Simulation summary

At the r²SCAN+rVV10 level, the fcc Al(110)/InSe(0001) (P-6m2) interface (remark: this method failed a lab check: work of separation) shows an interfacial work of separation of 0.33 J m⁻².
According to r²SCAN+rVV10, the tetragonal Sn(100)/hexagonal Ti2AlC(0001) interface, coincidence cell 2 has an interfacial work of separation of 3.42 J m⁻², a shortest nearest-neighbor distance across the interface of 2.80 angstrom and a contact potential difference V_CPD of -0.634 eV.
At the r²SCAN+rVV10 level, Pmc21 ScAlN2(110) [wurtzite (10-10)] on R-3m NaLuS2(0001) shows an interfacial work of separation of 0.86 J m⁻², a shortest nearest-neighbor distance across the interface of 2.25 angstrom and an interface dipole barrier of 1.16 eV.
According to r²SCAN+rVV10, the hexagonal Ti(10-11)/orthorhombic ScGe(010) interface, coincidence cell 3 has an interfacial work of separation of 2.89 J m⁻², a shortest nearest-neighbor distance across the interface of 2.61 angstrom and a contact potential difference V_CPD of 1.42 eV.
At the r²SCAN+rVV10 level, P4/mmm K2PdCl4(201) on P-4m2 AlInAs2(100) [zincblende (110)] shows an interfacial work of separation of 0.36 J m⁻², a shortest nearest-neighbor distance across the interface of 2.29 angstrom and an interface dipole barrier of -1.25 eV.
At the r²SCAN+rVV10 level, P63/mmc MoSe2(0001) on R-3 MgPdF6(0001) shows an interfacial work of separation of 0.470 J m⁻², a shortest nearest-neighbor distance across the interface of 2.95 angstrom and an interface dipole barrier of -2.92 eV.
According to r²SCAN+rVV10, the tetragonal Zr3Ge(110)/hexagonal WS2(0001) interface (remark: this method failed a lab check: work of separation) has an interfacial work of separation of 2.14 J m⁻².
According to r²SCAN+rVV10, the orthorhombic antiperovskite Sr3SiO(100)/rhombohedral GaF3(10-14) interface has an interfacial work of separation of 2.61 J m⁻², a shortest nearest-neighbor distance across the interface of 2.26 angstrom and an interface dipole barrier of -3.82 eV.
At the r²SCAN+rVV10 level, Im-3m Cr(111) on P63/mmc CuS(0001) shows an interfacial work of separation of 3.55 J m⁻², a shortest nearest-neighbor distance across the interface of 2.33 angstrom and a contact potential difference V_CPD of 0.11 eV.
At the r²SCAN+rVV10 level, the CrB-type NiB(110)/tetragonal WO3(001) interface (remark: this method failed a lab check: work of separation) shows an interfacial work of separation of 1.13 J m⁻².
According to r²SCAN+rVV10, Fm-3m TbAs(100) on Fm-3m SrSe(100) (remark: this method failed a lab check: work of separation) has an interfacial work of separation of 0.44 J m⁻².
According to r²SCAN+rVV10, the cubic NaBr(100)/cubic GaAs(110) interface has an interfacial work of separation of 0.187 J m⁻², a shortest nearest-neighbor distance across the interface of 2.95 angstrom and an interface dipole barrier of -0.546 eV.
According to r²SCAN+rVV10, the orthorhombic BaTiO3(100)/tetragonal BiOF(001) interface has an interfacial work of separation of 0.918 J m⁻², a shortest nearest-neighbor distance across the interface of 2.07 angstrom and an interface dipole barrier of 0.867 eV.
At the r²SCAN+rVV10 level, the cubic TiN(100)/chalcopyrite AgInTe2(110) interface, coincidence cell 3 (remark: this method failed a lab check: work of separation) shows an interfacial work of separation of 0.711 J m⁻².
According to r²SCAN+rVV10, the bcc Ta(110)/monoclinic CaGa4O7(100) interface (remark: this method failed a lab check: work of separation) has an interfacial work of separation of 2.83 J m⁻².
At the r²SCAN+rVV10 level, the interface between Ni(111) and Li3PO4(010) (remark: this method failed a lab check: a work of adhesion's change between two substrates) shows an interfacial work of separation of 0.70 J m⁻², an interfacial work of adhesion (bounded above by 2γ of the metal) of 0.70 J m⁻² and an angle of contact of 136 degrees.
At the r²SCAN+rVV10 level, the rhombohedral PdCoO2(0001)/zinc-blende AlSb(111)B interface, coincidence cell 2 (remark: this method failed a lab check: work of separation) shows an interfacial work of separation of 4.08 J m⁻².
At the r²SCAN+rVV10 level, the chalcopyrite MgGeAs2(110)/tetragonal AlInP2(112) [zincblende (110)] interface, coincidence cell 2 shows an interfacial work of separation of 1.70 J m⁻², a distance between the closest film and substrate atoms of 2.37 angstrom and an interface dipole potential step of -0.22 eV.
According to r²SCAN+rVV10, the tetragonal SrMoO4(001)/cubic GaAs(100) interface has an interfacial work of separation of 0.81 J m⁻², a shortest nearest-neighbor distance across the interface of 2.08 angstrom and an interface dipole barrier of -1.08 eV.
At the r²SCAN+rVV10 level, the interface between Cu(111) and Al2SiO5(001) (remark: this method failed a lab check: a work of adhesion's change between two substrates) shows an interfacial work of separation of 0.81 J m⁻², an interfacial work of adhesion (bounded above by 2γ of the metal) of 0.81 J m⁻² and an angle of contact of 124 degrees.
At the r²SCAN+rVV10 level, the hcp Os(10-10)/zircon-type NbBO4(110) interface (remark: this method failed a lab check: work of separation) shows an interfacial work of separation of 1.97 J m⁻².
At the r²SCAN+rVV10 level, the hexagonal Hf3Al3C5(0001)/tetragonal MnF2(101) interface (remark: this method failed a lab check: work of separation) shows an interfacial work of separation of 2.08 J m⁻².
According to r²SCAN+rVV10, the tetragonal ZnSnP2(110)/cubic SiGe(110) interface has an interfacial work of separation of 2.50 J m⁻² and a distance between the closest film and substrate atoms of 2.26 angstrom.
According to r²SCAN+rVV10, the rhombohedral AgScO2(0001)/hexagonal MoSe2(0001) interface has an interfacial work of separation of 0.871 J m⁻², a shortest nearest-neighbor distance across the interface of 2.47 angstrom and an interface dipole barrier of -0.197 eV.
At the r²SCAN+rVV10 level, the hexagonal Zr(10-11)/TaN(10-10) (P-6m2) interface shows an interfacial work of separation of 3.88 J m⁻², a shortest nearest-neighbor distance across the interface of 2.05 angstrom and a contact potential difference V_CPD of -1.57 eV.
According to r²SCAN+rVV10, Pnma Ca2SiO4(010) on I-42d CuBSe2(101) has an interfacial work of separation of 1.33 J m⁻², a shortest nearest-neighbor distance across the interface of 1.38 angstrom and an interface dipole barrier of -3.20 eV.
According to r²SCAN+rVV10, the cubic K2SiF6(111)/palmierite-type Ba3P2O8(0001) interface has an interfacial work of separation of 0.713 J m⁻², a shortest nearest-neighbor distance across the interface of 2.84 angstrom and an interface dipole barrier of 0.657 eV.
At the r²SCAN+rVV10 level, the orthorhombic BaSi2O5(100)/hexagonal WSe2(0001) interface shows an interfacial work of separation of 0.267 J m⁻², a shortest nearest-neighbor distance across the interface of 3.47 angstrom and an interface dipole barrier of -0.204 eV.
At the r²SCAN+rVV10 level, the tetragonal CaO2(001)/cubic CaO(100) interface shows an interfacial work of separation of 1.19 J m⁻², a shortest nearest-neighbor distance across the interface of 2.26 angstrom and an interface dipole barrier of 1.47 eV.
At the r²SCAN+rVV10 level, the monoclinic Gd3BiO3(001)/hexagonal WSe2(0001) interface shows an interfacial work of separation of 0.71 J m⁻² and a shortest nearest-neighbor distance across the interface of 2.99 angstrom.
According to r²SCAN+rVV10, Cmcm YGe3(010) on R32 Ni3S2(10-11) has an interfacial work of separation of 2.58 J m⁻², a shortest nearest-neighbor distance across the interface of 2.47 angstrom and a contact potential difference V_CPD of -2.07 eV.
At the r²SCAN+rVV10 level, P-3m1 HfSe2(0001) on P63mc ZnO(0001)A shows an interfacial work of separation of 1.08 J m⁻², a shortest nearest-neighbor distance across the interface of 1.83 angstrom and an interface dipole barrier of 0.565 eV.